* monoclinic HfO2 [P21/c], Ca on Hf's site next to Zr on Hf's site: HSE06 (remark: the host may rearrange around Ca_Hf–Zr_Hf(0); the host may rearrange around Ca_Hf(0)) pair binding energy for Fermi level at the host's own trapped hole's level (energy cost of separating the pair) 0.03 eV, pair binding energy for neutral pair from neutral constituents (energy cost of separating the pair) 0.03 eV